First-principles data

Calculations on the Mössbauer hyperfine parameters of 189Os in SrRuOsP2 in I-4m2 with r2SCAN yield an Os isomer shift relative to a ¹⁸⁹Ir source of 0.55 mm/s.

With r2SCAN, we obtain for the Mössbauer hyperfine parameters of 189Os in Nd3Os4Ge13 in Pm-3n an Os isomer shift relative to a ¹⁸⁹Ir source of 0.39 mm/s.